* VNiRhZn (P4mm): r2SCAN magnetic moment 2.03 μB per formula unit
* intermetallic Ni2TiSn (Fm-3m, #225): B3LYP total magnetic moment 0.00 μB/formula unit
* intermetallic CoBe3 (P3m1, #156): r2SCAN magnetic moment 0.00 μB/formula unit
* zirconium diphosphate (ZrP2O7) (Pnnm, #58): HSE06 magnetic moment 0.00 μB per formula unit
* CoNi5 (Cmmm): WC net magnetisation per formula unit 5.00 μ_B
* Cs3SiTe3 (C2/m, #12): r2SCAN magnetic moment per formula unit 0.00 μB
* copper dialuminide (CuAl2) (P4/mmm, #123): r²SCAN+rVV10 net magnetisation per formula unit 0.00 μ_B
* TlCl2 (I41/a): HSEsol total spin moment 0.00 μB/formula unit